DFT results

Free holes in Hg₂BeTe₃ (No. 36) was studied in r2SCAN + spin-orbit coupling (remark: The undoped crystal's own electrons and holes change the coefficient by 10 μV/K or more up to 10¹⁸ per cm³ at 900 K, and the second set's often at heavier doping and lower temperature too. Those values hang on the gap, and on giving electrons and holes the same relaxation time. r2SCAN usually makes a gap too narrow. HSE06 gives these bands a gap of 0.93 eV), where its thermoelectric power at 600 K and a carrier density of 1e+18 cm⁻³ equals 492 μV/K, its thermoelectric power at 600 K and a carrier density of 1e+19 cm⁻³ equals 305 μV/K, its thermoelectric power at 600 K and a carrier density of 1e+20 cm⁻³ equals 152 μV/K and its thermoelectric power at 600 K and a carrier density of 1e+21 cm⁻³ equals 46 μV/K.
Within DFT (r2SCAN), La4Ni3Ru (Pmm2) is found to have a colour parameter L* of 82, an a* value of 0.00, a b* (CIELAB color) of 2 and a CIELAB chroma C* of 2.
Within r2SCAN+rVV10, MgHgSn2P4 (I-4) is found to have a ratio of bulk modulus to shear modulus of 2.21, a compressional wave velocity of 4.68 km s⁻¹, a shear wave velocity of 2.48 km s⁻¹, a mean sound speed of 2.78 km s⁻¹, a θD of 283 K and a κph,min of 0.63 W/m·K.
Within r2SCAN+rVV10, vanadium oxytrifluoride (No. 14) is found to have an electric field gradient Vzz at V of 5.80 ×10²¹ V/m², an EFG asymmetry parameter η at the V site of 0.50, a magnitude of the V quadrupole coupling constant of 7.29 MHz, a V NQR frequency ν_NQR (highest line) of 1.52 MHz, an electric field gradient Vzz at O of -1.80 ×10²¹ V/m² and an EFG asymmetry parameter η at the O site of 0.70.
Zr₄ZnAlC₂ (No. 187) was studied in DFT (r2SCAN), where its density of states at the Fermi energy equals 0.65 per eV per atom.
Within DFT (r2SCAN), junitoite (CaZn₂Si₂O₇·H₂O) (remark: without LO-TO splitting) is found to have a highest-frequency Γ mode without LO–TO splitting of 3493 cm⁻¹.
Sr₂AgAuSb₂ (No. 187) was studied in r2SCAN+rVV10, where its solar absorptance of an opaque sample equals 57 %, its light transmittance τv of a 10 nm layer equals 17 %, its spectral extent of optical hyperbolicity equals 0.00 eV and its absorptive part ε2 of the interband dielectric function averaged from 800 to 2500 nm equals 5.3.
Ti₃Co₅Al₂ (No. 123) was studied in DFT (PBEsol), where its lattice parameter along the a axis equals 2.908 Å, its c lattice constant equals 14.36 Å, its density equals 6.729 g/cm^3, its average nearest-neighbor distance ⟨dNN⟩ equals 2.500 Å, its shortest bond length from Ti to its first coordination sphere equals 2.485 Å and its longest Ti–X distance (X = first-shell neighbor) equals 3.019 Å.
Within vdW-DF-C09, zinc-blende gallium antimonide (No. 216) (+4.5% shear strain between [110] and [001]) is found to have a calculated VBM–CBM gap of 0.00 eV. As measured, unstrained GaSb (ZnS type, F-43m) has a band gap of 0.7 eV (298 K).
Within r2SCAN+rVV10, SrLa6OsI12 (R-3) is found to have a hull distance of 0.0 meV/atom, a cohesive energy of the solid of 4.26 eV atom⁻¹, a density of 5.18 g/cm^3 and an E_form (SOC) of -1.573 eV atom⁻¹.
Within DFT (r2SCAN), Ni₀.₅₂Ir₀.₃₉Ta₀.₀₉ metallic glass (remark: a learned potential made the glass; some cells are partly ordered; this method failed its lab check) is found to have a thermal conductivity κ at 600 K of 15.4 W/m·K.
Holes in Sr(IO3)2·H2O (C2/c) was studied in r2SCAN + spin-orbit coupling, where its maximum power factor per unit relaxation time (PF/τ) at room temperature equals 8.2 ×10¹⁰ W/(m K² s), its maximum power factor per unit relaxation time (PF/τ) at 600 K equals 13 ×10¹⁰ W/(m K² s) and its maximum power factor per unit relaxation time (PF/τ) at 900 K equals 15 ×10¹⁰ W/(m K² s).
Within r2SCAN+rVV10, the (10-10) surface of Rb2CdSnCl6 (R-3) (6.6 Å film) is found to have an E_vac − E_VBM of 5.78 eV.
AgZn₂Al (No. 25) was studied in DFT (r2SCAN), where its ρλ along the worst axis equals 12.6 ×10⁻¹⁶ Ω m².
Within DFT (r2SCAN), BaMgZn2F8 (P-1) is found to have a Fröhlich α (electrons) of 4.39, an electron-polaron binding energy Eb of 200 meV, an electron effective mass including polaronic renormalisation of 1.6 m0, a hole polaron coupling constant (Froehlich alpha) of 11.2 and an averaged LO-phonon energy ELO of 43 meV.
Within r2SCAN+rVV10, a neutral Zn vacancy in CdZn3Se4 (P-4m2) (site 2f at 0.5 0.5 0.26, Zn-rich) is found to have an unrelaxed defect formation energy of 3.90 eV and a change in total magnetic moment of 0.0 μB.
P-3m1 SnSe2(0001) on Pm-3m CsHgF3(100) was studied in r2SCAN+rVV10 with HSE06 band edges, where its valence-band edge of SnSe₂ above that of CsHgF₃ equals -0.20 eV and its conduction-band edge of SnSe₂ above that of CsHgF₃ equals -1.27 eV.
Mn₂FeF₈ (No. 121) was studied in r2SCAN+U, where its net magnetic moment μ equals 0.36 μB per atom.
Within DFT (r2SCAN), dinickel germanide (No. 129) (+2% biaxial strain in the (001) plane) is found to have an atomic volume of 12.4 Å³ per atom.
Within DFT (r2SCAN), the (101̄4) surface of Zr₅C₄ (No. 166) (terminated by Zr (out of ZrC), with C (out of ZrC), Zr (out of ZrC), C (out of ZrC) and Zr beneath) is found to have a work function of 3.53 eV.
Within DFT (r2SCAN), Zr₃GeP (No. 63) is found to have a shear modulus G of 55.2 GPa, a Young's modulus of elasticity of 144 GPa, a Poisson's ratio of 0.31, a density of 6.24 g/cm^3, a B of 122 GPa and an elastic anisotropy index Aᵁ of 1.2.
Within DFT (r2SCAN), RaAcFe₂O₅ (No. 123) is found to have an ε_misfit on Fe(001) (best match with symmetry retained) of 0.5 %, a minimum matching area on Fe(001) within 2% lattice mismatch of 16 Å², a misfit strain for the best simple symmetry-preserving match to Fe(001) of 0.5 % and a strain ε at the optimal simple lattice match with Fe(001) of 0.5 %.
Within DFT (r2SCAN), CaGa (No. 139) is found to have a colour parameter L* of 82, an a* value of 0.00, a b* (CIELAB color) of 6 and a CIELAB chroma C* of 6.
KLi₃O₂ (No. 224) was studied in hybrid DFT (HSE06), where its density equals 1.966 g/cm^3, its average nearest-neighbor distance ⟨dNN⟩ equals 2.327 Å, its lattice parameter along the a axis equals 5.374 Å, its average distance from Li to its 4 nearest neighbors equals 2.327 Å and its average distance from K to its 4 nearest neighbors equals 2.327 Å.